Simulation summary

formula & space group & system & functional & min. optical phonon freq. at Γ (imag. as negative) [cm-1] \\
\hline
rhombohedral Sc$_{4}$C$_{3}$P & #166 & - & PBEsol & 116.5 \\
L10 CoPt & P4/mmm & +1.2% uniaxial strain along [110] & MACE-MPA-0 (machine-learned potential) & 142.3 \\